First-principles data

- FePd2PtNi4 (Pmmm): HSE atomic volume 13.2 Å^3/atom
- lithium dysprosium tetraphosphate (C2/c): r²SCAN elastic tensor component C44 36.7 GPa, elastic tensor component C55 40.1 GPa, elastic tensor component C66 25.7 GPa, elastic tensor component C15 11.5 GPa, elastic tensor component C25 5.8 GPa, elastic tensor component C35 14.8 GPa
- ZnSi2O5 (Cmcm): r²SCAN (remark: doubtful) hole effective mass (harmonic mean over directions) 3.443 m_0
- Ba4Mn3O7(BO3) (Amm2): r2SCAN+U mean vibrational wavenumber of the Ba sublattice 115 cm⁻¹, mean vibrational wavenumber of the Mn sublattice 272 cm⁻¹, mean vibrational wavenumber of the B sublattice 879 cm⁻¹, mean vibrational wavenumber of the O sublattice 383 cm⁻¹
- ZnNiP2O7 (P-1): HSE largest sphere-integrated Ni moment magnitude 1.74 μ_B
- Zn(C3H2O2N3)(HCO2) (Pca21): r²SCAN magnetic moment 0.00 μB per atom
- Ba2PdCrO6 (P-3m1): r²SCAN m_e* (∥ ab) 4.8 m_0, m_e* along c 1.0 m_0
- Co2N (Pnnm): r²SCAN first-neighbor distance r(Co–N) 1.87 Å
- Ge3Si6C (R3m), ε_biax = +1% in the (0001) plane: GGA-PBEsol mean density of states in a window of roughly ±0.2 eV centred on E_F 0.086 states/eV per atom, elastic strain energy 2.120 meV per atom, half-trace of the in-plane stress tensor (compression negative) 1.888 GPa
- niobium oxyphosphate (Pna21): r²SCAN maximum phonon wavenumber 1236 cm⁻¹, highest longitudinal-optic mode frequency at the Brillouin zone centre 1234 cm⁻¹, phonon band center 476 cm⁻¹, Debye temperature θ_D from the average phonon frequency 913 K, largest frequency gap in the phonon band structure 83 cm⁻¹, E_ZPE 88.5 meV per atom
- Ba3Ta2S7 (Cmmm): r2SCAN+rVV10 ΔE_f -1.80 eV/atom
- SrSWO6 (P3): HSE lowest zone-centre optic mode frequency (negative when imaginary) 81.76 cm⁻¹
- ZrGeTe4 (Cmc21), under 1.5 GPa pressure: LDA (remark: doubtful: the gap is so narrow that the bands may be crossed or inverted) calculated E_g^dir 0.181 eV
- Ba2LuFeO6 (Fm-3m): r2SCAN+U Ba RMS displacement per axis at 0 K 0.034 Å, Lu RMS displacement per axis at 0 K 0.028 Å, Fe RMS displacement per axis at 0 K 0.033 Å, O RMS displacement per axis at 0 K 0.058 Å
- CaNi4O6 (Cmcm): r2SCAN+U (remark: metallic, and in good metals electrons carry most of the heat) B/G 2.66, longitudinal wave velocity 6.69 km/s, transverse sound velocity 3.35 km/s, Debye-averaged speed of sound 3.76 km/s, θ_Debye 522 K, lower limit of lattice thermal conductivity 1.6 W/(m·K)
- Ba4Hf3O10 (I4/mmm): G0W0@r2SCAN (with r2SCAN's spin-orbit coupling added) calculated difference between the direct and fundamental band gaps (G0W0+SOC) 0.07 eV
- CsZn2HP2O8 (Cmce): r²SCAN 5p orbital population per Cs atom (occupied states) 6.0, occupied Cs 5p band center relative to the valence band maximum -5.67 eV, 3d orbital population per Zn atom (occupied states) 9.9, occupied Zn 3d band center relative to the valence band maximum -3.93 eV, 1s orbital population per H atom (occupied states) 0.4, occupied H 1s band center relative to the valence band maximum -7.37 eV
- Ag8Sn3 (C2/m): r²SCAN unscreened intraband plasma energy 6.04 eV, minimum Drude plasma frequency over polarization directions 4.88 eV, position of the lowest plasmon resonance 9.08 eV, plasmonic quality factor −ε_1/ε_2 at 633 nm 0.92, percentage of solar radiation absorbed by an opaque slab 24 %, visible transmittance T_vis at a film thickness of 10 nm 25 %
- C12H10MnN4O10 (C2/c): r2SCAN+rVV10 modulus of rigidity (G) 14.3 GPa, Young's modulus (Y) 36.5 GPa, transverse contraction ratio 0.28, crystal density 2.05 g cm⁻³, bulk modulus 26.0 GPa, universal anisotropy 1.2
- Li3YIn4 (Im-3m): r2SCAN+rVV10 ΔE_f -0.40 eV/atom
- AgSnTeO6 (C2/c), at a temperature of 300 K: r²SCAN phonon thermal conductivity in the a direction inside one 100 nm grain 6.4 W/(m·K), b-axis lattice thermal conductivity of a single 100 nm grain 5.3 W/(m·K), c-axis κ_ph within one 100 nm crystallite 2.5 W/(m·K)
- Sc2Ru2Al (Immm): GGA-PBEsol (remark: without LO-TO splitting) ω_max(Γ) 373 cm⁻¹
- Sc3PdGa3 (C2/m), (10-1) surface: r²SCAN E_vac − E_F 3.00 eV
- Hf2FePdSb2 (I-42d): r2SCAN + SOC (remark: The undoped crystal's own electrons and holes change the coefficient by 10 μV/K or more up to 10¹⁹ per cm³ at 900 K, and the second set's often at heavier doping and lower temperature too. Those values hang on the gap, and on giving electrons and holes the same relaxation time. HSE06 gives these bands a gap of 1.20 eV) undoped conductivity σ divided by scattering time τ at 600 K 0.0013 ×10¹⁸ per Ω m s, undoped conductivity σ divided by scattering time τ at 900 K 0.053 ×10¹⁸ per Ω m s